DFT results

[PET-OMat-S (machine-learned potential)] titanium bismuth sulfide (TiBiS2) [P-6m2], on the lattice of TiBiSe2: lowest optical phonon frequency at Γ (imaginary shown as negative) = -34.42 cm-1
[DFT (r2SCAN)] hafnium zirconium oxide (Hf7ZrO16) [P-1]: vib. free energy (50 K) = 69 meV atom⁻¹, vib. free energy (100 K) = 67 meV atom⁻¹, vib. free energy (200 K) = 59 meV atom⁻¹, vib. free energy (298 K) = 43 meV atom⁻¹, vib. free energy (600 K) = -40 meV atom⁻¹, vib. free energy (1000 K) = -205 meV atom⁻¹
[DFT (r2SCAN)] FeCo intermetallic [Cmmm]: saturation magnetization = 2.41 T, P(E_F) = -47 % [measured: FeCo (phase not stated): saturation magnetisation = 2.5 T (300 K)]
[DFT (r2SCAN)] copper indium zirconium selenide (CuInZrSe3) [P2_1/m]: ⟨q_Bader⟩(Cu) = 0.32 e, ⟨q_Bader⟩(In) = 0.69 e, ⟨q_Bader⟩(Zr) = 1.99 e, ⟨q_Bader⟩(Se) = -1.00 e
[r2SCAN+rVV10] PtBi2Te [R-3m]: real part of the dielectric constant at a wavelength of 633 nm = -28, imaginary permittivity ε″ at 633 nm = 21
[DFT (r2SCAN)] YMgZn intermetallic [P-62m]: elastic tensor component C11 = 90.2 GPa, elastic tensor component C12 = 31.3 GPa, elastic tensor component C13 = 54.5 GPa, elastic tensor component C33 = 67.1 GPa, elastic tensor component C44 = 58.7 GPa
[DFT (r2SCAN)] V3MoCr2 [P4/mmm]: vanadium 3d density of states at the Fermi energy per eV per vanadium atom = 0.81, molybdenum 4d density of states at the Fermi energy per eV per molybdenum atom = 0.53, chromium 3d density of states at the Fermi energy per eV per chromium atom = 0.62
[r2SCAN+rVV10] BaSr3Zr4Se12 [Pm]: bulk modulus B = 52 GPa